First-principles data

r2SCAN meta-GGA run on tetragonal AgAu4Cu5 (P4/mmm, #123) finished: D(EF) = 0.28 per eV per atom
r2SCAN meta-GGA run on orthorhombic Cu3Mn (Pmmn, #59) finished: incompressibility = 138 GPa
MACE-MPA-0 (machine-learned potential) run on WMoNi2 (Pm) finished: wavenumber of the lowest-lying optical phonon at the Brillouin zone centre (negative if imaginary) = 93.53 cm⁻¹
r2SCAN+rVV10 with HSE06 band edges run on silicon carbide (110) (zinc blende structure)–ruthenium(0001) interface finished: ΦBn = 0.81 eV
DFT (PBEsol) run on orthorhombic Ge2HfO8Zr (Immm, #71), P = 5 GPa finished: wavenumber of the lowest-lying optical phonon at the Brillouin zone centre (negative if imaginary) = -63.42 cm⁻¹
r2SCAN meta-GGA run on tetragonal CuGaLa2 (P4/mmm, #123) finished: site-projected magnetic moment of La = 0.04 Bohr magnetons
r2SCAN+rVV10 with HSE06 band edges run on cubic zirconia(110) grown on α-Cr2O3(01-12) finished: valence band discontinuity ΔEv (positive if higher in ZrO2) = -0.45 eV, conduction band discontinuity ΔEc (positive if higher in ZrO2) = 0.00 eV
r2SCAN+rVV10 run on CsAgAmTe3 (Cmcm) finished: largest magnetic moment from the spin density integrated over an atomic sphere = 6.07 Bohr magnetons, ΔE (lowest non-altermagnetic order minus lowest altermagnetic order) = -58 meV per magnetic atom
r2SCAN+U run on rhombohedral F6MoV (R-3, #148) finished: phonon cutoff frequency = 647 cm⁻¹, frequency of the uppermost LO branch as q → 0 = 647 cm⁻¹, mean phonon frequency = 299 cm⁻¹, Debye temperature ΘD based on the mean phonon frequency ⟨ω⟩ = 574 K, largest gap in the phonon spectrum = 39 cm⁻¹, zero-point energy = 55.7 meV per atom
r2SCAN with spin–orbit coupling run on rhombohedral KS2Tm (R-3m, #166), electrons in the conduction band finished: thermoelectric power at 300 K and a carrier density of 1e+18 cm⁻³ = -537 μV K⁻¹, thermoelectric power at 300 K and a carrier density of 1e+19 cm⁻³ = -340 μV K⁻¹, thermoelectric power at 300 K and a carrier density of 1e+20 cm⁻³ = -157 μV K⁻¹, thermoelectric power at 300 K and a carrier density of 1e+21 cm⁻³ = -43 μV K⁻¹
r2SCAN meta-GGA run on tetragonal FeIr8 (I4/mmm, #139) finished: color coordinate L* = 89, a* value = 0.00, yellowness (b*) = 1, C*ab = 1
Boltzmann equation in PET-MAD, on a structure that the potential relaxed and DFT didn't run on Si5C2N4 (Cmc21), temperature: 300, grain: 20 finished: wave-like tunneling fraction of κL at 300 K from the Boltzmann transport equation with a machine learning potential = 0.19 %, four-phonon scattering rate normalized to the total rate for heat-carrying phonons at 300 K (BTE with MLP force constants) = 1.5 %, Λ at κ_cum/κL = 0.5 (MLP-based phonon BTE, 300 K) = 323.5 nm, κ_lat (a axis, 300 K, MLIP-BTE) = 254.68 W m⁻¹ K⁻¹, κL along b at 300 K (BTE, MLIP) = 148.07 W m⁻¹ K⁻¹, MLIP-based BTE lattice thermal conductivity along c at 300 K = 88.20 W m⁻¹ K⁻¹
HSE06 hybrid DFT run on trigonal Ba3O6Sn2Sr (P-3m1, #164) finished: lattice parameter along the a axis = 6.264 Å, lattice parameter c = 7.073 Å, mass density = 5.755 g/cc, average nearest-neighbor distance = 2.257 Å
r2SCAN+U run on HoMnO3 (P63cm) finished: shear modulus = 79.1 GPa, Young's modulus E = 206 GPa, Poisson's coefficient ν = 0.30, mass density = 7.25 g/cc, K = 169 GPa, universal elastic anisotropy (AU) = 0.40
r2SCAN+rVV10 run on C9H10ClCuNO3P (P-1) finished: main component Vzz of the EFG tensor at N = -4.92 ×10²¹ V/m², asymmetry parameter of the electric field gradient at N = 0.02, magnitude of CQ(N) = 2.43 MHz, highest-frequency N NQR line = 1.84 MHz, main component Vzz of the EFG tensor at Cu = -4.68 ×10²¹ V/m², asymmetry parameter of the electric field gradient at Cu = 0.59
r2SCAN meta-GGA run on orthorhombic AsCeO2Ti (Cmcm, #63) finished: formation energy per atom = -2.77 eV atom⁻¹
GFN1-xTB (tight binding) run on triclinic Br2Cu2HgI2 (P1, #1) (remark: doubtful) finished: mh* (harmonic average over directions) = 2.174 m₀
r2SCAN meta-GGA run on ScHfSnC (P63mc) finished: mean Bader charge on scandium atoms = 1.59 e, mean Bader charge on hafnium atoms = 1.70 e, mean Bader charge on tin atoms = -1.03 e, mean Bader charge on carbon atoms = -2.27 e
r2SCAN meta-GGA run on monoclinic AsB3Rh6 (P21/m, #11) finished: mean atoms-in-molecules (AIM) basin volume for Rh = 14.7 Å³, mean atoms-in-molecules (AIM) basin volume for B = 6.7 Å³, mean atoms-in-molecules (AIM) basin volume for As = 14.2 Å³
r2SCAN meta-GGA run on rhombohedral Rh2S3 (dirhodium trisulfide) (R-3c, #167), 600 K finished: lattice thermal conductivity along the a axis within a single 100 nm grain = 7.2 W m⁻¹ K⁻¹, b-axis κph within one 100 nm crystallite = 7.2 W m⁻¹ K⁻¹, κL along c in a single 100 nm grain = 7.6 W m⁻¹ K⁻¹
r2SCAN+rVV10 with HSE06 band edges run on K-terminated potassium magnesium fluoride (001) (cubic perovskite type)–tantalum(110) interface finished: ΦBn = 2.76 eV
r2SCAN meta-GGA run on rhombohedral ordered ZnSe0.5S0.5 (R3m, #160) (remark: signs depend on the cell's orientation) finished: linear electro-optic coefficient r33 = -2.45 pm/V, linear electro-optic coefficient r22 = 1.72 pm/V, linear electro-optic coefficient r51 = 1.18 pm/V, linear electro-optic coefficient r13 = 1.18 pm/V
r2SCAN meta-GGA run on tetragonal AlAuNi2 (P4/mmm, #123) finished: mean Bader charge on nickel atoms = -0.77 e, mean Bader charge on gold atoms = -0.39 e, mean Bader charge on aluminum atoms = 1.94 e
r2SCAN meta-GGA run on Cu5Au2Zn4 (C2/m) finished: incompressibility = 140 GPa
r2SCAN meta-GGA run on cubic SrB6 (strontium boride) (Pm-3m, #221) finished: formation energy per atom = -0.53 eV atom⁻¹; vs experiment: formation enthalpy -50.4 kcal/mol (298 K)
r2SCAN meta-GGA run on cubic Fe4TiV (F-43m, #216) finished: μ0M = 0.84 T, spin polarization P at the Fermi energy = -38 %
r2SCAN meta-GGA run on orthorhombic GeMnPt (Pnma, #62) finished: number of electrons in occupied 3d states per Mn atom = 5.5, band center ε_3d − EF of occupied Mn states = -3.45 eV, number of electrons in occupied 5d states per Pt atom = 9.0, band center ε_5d − EF of occupied Pt states = -4.29 eV, number of electrons in occupied 4s states per Ge atom = 1.5, band center ε_4s − EF of occupied Ge states = -9.40 eV
r2SCAN meta-GGA run on CuZnP2O7 (P-1) finished: electron effective mass for density of states calculations = 15 m₀, effective DOS Nc (T = 300 K) = 1.5e+21 per cm³, energy offset of the next same-spin conduction band = 0.02 eV, valence-band hole effective mass = 7.9 m₀, effective hole mass for density of states calculations = 7.1 m₀, valence band effective density of states Nv at 300 K = 4.7e+20 per cm³
r2SCAN meta-GGA run on monoclinic BiCaLaO6Sr (Pc, #7) finished: elastic constant C11 = 194 GPa, elastic constant C12 = 93.5 GPa, elastic constant C13 = 78.2 GPa, elastic constant C22 = 201 GPa, elastic constant C23 = 75.8 GPa, elastic constant C33 = 186 GPa
BLYP run on chalcopyrite silver gallium disulfide finished: rigidity modulus μ of the isotropic aggregate = 21.5 GPa, polycrystalline elastic modulus E = 56.4 GPa, polycrystalline Poisson's ratio ν = 0.314, C11 = 71.1 GPa, C12 = 41.2 GPa, C13 = 41.6 GPa; vs experiment: shear modulus 19 GPa, Young's modulus 52 GPa, Poisson's ratio 0.37, C11 87.9 GPa (tetragonal, single crystal, 298 K), C12 58.4 GPa (tetragonal, single crystal, 298 K), C13 59.2 GPa (tetragonal, single crystal, 298 K)
r2SCAN meta-GGA run on tetragonal ScTaO4 (scandium orthotantalate) (I41md, #109) finished: shear modulus = 100 GPa, Young's modulus E = 259 GPa
r2SCAN meta-GGA run on LuFeB2 (Pnma), (101) surface finished: E_vac − EF = 2.96 eV